r2SCAN meta-GGA run on SrLa8MgSi6O26 in P3 finished: conventional cell volume = 571.6 Å³, number of formula units Z = 1
PET-OMAD-S+D3(BJ) (machine-learned potential) run on Ga₂SSe₂ in Cm, #8 finished: conventional cell volume = 416.5 Å³, number of formula units Z = 4